Simulation summary

BeAg2GeSe4 in I-4, tetragonal | HSE06 | theoretical E_g 1.69 eV
Ba4AsO in Cm, monoclinic | r2SCAN+rVV10 | compression modulus 14 GPa
As2O3, Ge substituting for As (site 2 of 2) in a sheet, 1 in 8 | HSE06 (remark: doubtful) | electron affinity 4.23 eV
Cu2AgCl6 in P-1, triclinic | r2SCAN+rVV10 | site-resolved magnetic moment (Ag) 0.35 μB | site-resolved magnetic moment (Cu) 0.60 μB
TiN(001) on MoN(10−10) | r2SCAN+rVV10 | work of separation 2.63 J m⁻² | min(W_sep, 2γ_metal) 2.63 J m⁻² | film–substrate separation 2.07 Å
Rh2CoBi in I4/mmm | r2SCAN | average DOS within approximately ±0.2 eV of the Fermi level 0.371 states/eV per atom | average Fermi velocity 5.448 10⁵ m/s | spin polarization near the Fermi level 4.60 % | Hill shear modulus 58.31 GPa | polycrystalline Young's modulus (Hill) 156.7 GPa | C11 215.5 GPa
Zn5Mg4 in I4/mmm, tetragonal | r2SCAN | smallest zinc–zinc separation d_min 2.72 Å | Mg–Zn nearest-neighbor distance 2.73 Å
SnBaN2 in P4/nmm, tetragonal | r2SCAN | atomic volume 17.9 Å3/atom